First-principles data

formula, symmetry, functional, shear modulus [GPa], Young's modulus [GPa], Poisson ratio, density [g/cm³], hydrostatic bulk modulus [GPa], universal anisotropy index
Ti2CSb, P6_3/mmc, r2SCAN, 53.6, 143, 0.34, 6.38, 146, 2.6
CoNi2, C2/c, r2SCAN, 106, 273, 0.29, 9.23, 220, 1.3